| formula | space group | theory | result |
|---|---|---|---|
| Li$_2$SrTa$_2$S$_7$ | I4/mmm | GGA-PBE | volume of the unit cell 500.8 Å³; number of atoms in the cell 24 |
| rock-salt MgS | Fm-3m | PET-OMat-S (machine-learned potential) | unit cell volume 142.7 Å³; number of atoms in the cell 8 |